First-principles data

Ni12PtSb3 in No. 123 / r²SCAN / local magnetic moment on Pt: 0.25 Bohr magnetons
mullite-type Bi2Al4O9, substitutional cadmium impurity at the aluminum site (6-fold site), 1 in 8 / HLE16 (remark: doubtful: the cells may be in different spin or electronic states, so their differences needn't come from the stated change) / theoretical largest E_g near the Fermi energy: 3.396 eV
defect chalcopyrite CdGa2Se4 / r²SCAN+rVV10 / root mean square atomic displacement (Cd, ∥ c, 298 K): 0.134 Å / 298 K rms displacement ⟨u_⊥c²⟩^(1/2) of cadmium atoms: 0.119 Å / root mean square atomic displacement (Ga, ∥ c, 298 K): 0.102 Å / 298 K rms displacement ⟨u_⊥c²⟩^(1/2) of gallium atoms: 0.109 Å / root mean square atomic displacement (Se, ∥ c, 298 K): 0.107 Å / 298 K rms displacement ⟨u_⊥c²⟩^(1/2) of selenium atoms: 0.107 Å
PdIn2 in No. 225 / GGA-PBEsol / incompressibility: 91 GPa
LaScGe in No. 139, neutral missing lanthanum atom, La-rich / r²SCAN / energy of formation with atoms fixed at their unrelaxed positions: 3.30 eV
NASICON-type BaZr4(PO4)6(0001), terminated by Zr over 3 O / r²SCAN / theoretical surface gap: 4.87 eV
BaAl(BO3)F2 in No. 190, substitutional vanadium impurity at the aluminum site / HSE / trap level E_t − E_v (+2/+1): 1.29 eV / trap depth E_c − E_t (+2/+1): 7.01 eV / trap level E_t − E_v (+1/0): 3.05 eV / trap depth E_c − E_t (+1/0): 5.25 eV / trap level E_t − E_v (0/−1): 5.64 eV / trap depth E_c − E_t (0/−1): 2.66 eV
BaSrCa2Sb2O in No. 107, at 600 K / r²SCAN+rVV10 / third-order force as a percentage of the second-order force for classical thermal displacements: 22 / percent 4-phonon contribution to τ⁻¹ of heat-carrying phonons: 14 / tunnelling contribution as a percentage of thermal conductivity: 8
CrGeAl2 in No. 139, at 5 GPa / GGA-PBEsol / mean atomic volume: 13.7 Å³ per atom
GeI3 in Pnma, (011) surface / r²SCAN+rVV10 / E_surf: 0.12 J m-2
Pnnm In4Te3(100) on P42/mnm MgF2(100) / r²SCAN+rVV10 / work of separation W_sep: 0.43 J m-2 / minimum interfacial distance: 2.39 Å / interfacial dipole energy: -0.10 eV
La2MgS4 in No. 62 / r²SCAN+rVV10 / incompressibility: 57 GPa
Sc2RuCuGa4 in Amm2 / r²SCAN / intensity reflection coefficient at 450 nm: 50 % / intensity reflection coefficient at 550 nm: 50 % / intensity reflection coefficient at 633 nm: 55 % / intensity reflection coefficient at 650 nm: 55 %
film of tetragonal Cr5B3 (101) on δ-Ni2Si (001) / r²SCAN+rVV10 / work of separation W_sep: 4.74 J m-2 / minimum interfacial distance: 1.99 Å / work function difference (Cr5B3 minus Ni2Si): 0.271 eV
Be2SeS in I-42d, interstitial H / HSE / trap level E_t − E_v (+1/−1): 1.89 eV / trap depth E_c − E_t (+1/−1): 1.80 eV
TaSe in P21/m / r²SCAN+rVV10 / heat of formation: -0.69 eV per atom
La2SiO4Se in No. 57, selenium antisite on the oxygen site, site 8e at 0.45 0.23 0.62 / r²SCAN with HSE06 band edges (remark: further charges may be stable) / zero-phonon line energy E_ZPL for capture of an electron by the defect with charge +1: 3.08 eV / d_FC (electron capture, initial charge state +1): 0.97 eV / mean phonon energy of the q → q − 1 electron-capture transition with q = +1: 28 meV / Huang–Rhys factor S (lower bound, electron capture, q = +1): 34.6 / classical barrier for nonradiative electron capture in the +1 charge state: 1.16 eV / PL peak position for radiative electron capture by the +1 charge state: 2.12 eV
Y2Ir4NiGa3 in No. 21, substitutional germanium impurity at the gallium site (4-fold site), 1 in 9 / PET-MAD-S 1.6 (machine-learned potential) / substitution energy E_sub: -0.36 eV
Ta2RuPdSn2 in No. 122 / r²SCAN / hydrostatic pressure coefficient of the energy gap: 4.4 meV/GPa / theoretical hydrostatic deformation potential of the gap (dE_g/dlnV): -0.75 eV / theoretical hydrostatic deformation potential of the lowest direct gap (dE/d ln V): 0.08 eV / bulk modulus under hydrostatic loading: 171 GPa
amorphous Ge29Se38Te33 / r²SCAN with HSE06's shift (remark: a learned potential made the glass) / n(1550 nm): 3.172
CrAl in Pnma / PBEsol+DMFT / maximum dynamically screened moment of a d shell in the paramagnetic state: 0.214 Bohr magnetons / largest instantaneous d-electron local moment: 2.005 Bohr magnetons / mass enhancement m*/m: 1.276
Sr4Ni3Bi8 in No. 115 / r²SCAN+rVV10 / unscreened Drude plasma energy: 4.49 eV / minimum unscreened plasma energy over polarizations: 0.89 eV / energy of the lowest-lying plasmon: 13.23 eV / localized surface plasmon resonance quality factor −ε_1/ε_2 at 633 nm: 0.87 / solar-weighted absorptance of an optically thick sample: 38 % / visible transmittance T_vis at a film thickness of 10 nm: 54 %
Co3WN5 in No. 186 / r²SCAN / mean atomic volume: 9.1 Å³ per atom
LuZn3GaO6 in No. 160 / r²SCAN / Ga NQCC (absolute value): 26.4 MHz / maximum gallium nuclear quadrupole resonance (NQR) frequency: 13.2 MHz
CsCe2Cl6 in No. 162 / r²SCAN+U shifted to the HSE06 gap / theoretical absorption onset relative to the band gap: 0.10 eV / lowest photon energy with direct absorption coefficient α_dir ≥ 10 μm⁻¹: 0.86 eV / α at 589 nm (direct transitions only): 2.2 per μm / ideal solar cell efficiency η (thickness L = 0.5 μm, direct absorption): 16.7 %
FePd2 in No. 164 / r²SCAN / plasma frequency: 6.65 eV / rms Fermi velocity ⟨v_F²⟩^(1/2): 6.16 ×10⁵ m/s / λ × ρ_0: 8.15 ×10⁻¹⁶ Ω m² / minimum plasma energy ħω_p: 5.34 eV / highest plasma frequency ω_p in any direction: 7.21 eV / ρλ along the most favorable axis: 6.80 ×10⁻¹⁶ Ω m²
Tl2TaNbO6 in Imma / HSE / theoretical smallest direct band-gap energy E_g,dir: 1.99 eV / theoretical band gap in the presence of spin-orbit coupling: 0.91 eV / crystallographic density D_x: 8.56 g/cc / ΔE vs. competing phases: 23 meV/atom
CaMgTi2O6 in No. 146 / r²SCAN (remark: signs depend on the cell's orientation) / d11: 3.2 pC/N / d14: -0.5 pC/N / d15: -4.2 pC/N / d22: -0.7 pC/N / d31: 0.1 pC/N / d33: -3.5 pC/N
Pm-3m NiAl(110) on Pm-3m BaZrO3(100) / r²SCAN+rVV10 (remark: this method failed a lab check: work of separation) / work of separation W_sep: 1.49 J m-2
NaAgSnBr6 in No. 149 / r²SCAN+rVV10 / in-plane electron effective mass m*_ab: 0.59 m_0 / electron effective mass along the c axis: 0.44 m_0
CuAl3As2Se2 in No. 115, substitutional nitrogen impurity at the selenium site / r²SCAN with HSE06 band edges (remark: further charges may be stable) / number of unpaired electrons per defect of charge 0: 1 / number of unpaired electrons per defect of charge -1: 0.00
Be4SiAs2Se3 in No. 119 / r²SCAN / crystallographic density D_x: 4.18 g/cc / ΔE vs. competing phases: 11 meV/atom / cohesion energy: 3.99 eV per atom